DFT results

We ran r2SCAN+rVV10 on orthorhombic SrZrO3 (001) with a LaScO3 (001) overlayer and found that its work of separation is 3.29 J/m², its closest atomic contact across the interface is 2.08 angstrom and its dipole-induced potential shift at the interface is 0.0959 eV.

When RuAl (110) on top of rock salt-type HfN (110) is calculated with r2SCAN+rVV10, the work of separation is 3.65 J/m², the effective work of adhesion min(W_sep, 2γ_metal) is 3.65 J/m², the θc is 69 degrees and the separation between the metal and substrate slabs is 2.16 angstrom.

When R-3m RbHoO2(10-11) on F-43m GaAs(110) is calculated with r2SCAN+rVV10, the work of separation is 0.833 J/m², the closest atomic contact across the interface is 1.86 angstrom and the dipole-induced potential shift at the interface is -3.14 eV.

When P-4m2 Ga2AsP(100) [zincblende (110)] on I-42d CuAlSe2(110) is calculated with r2SCAN+rVV10, the work of separation is 1.57 J/m², the minimum atom–atom separation across the interface is 2.21 angstrom and the dipole-induced energy shift at the interface is -0.09 eV.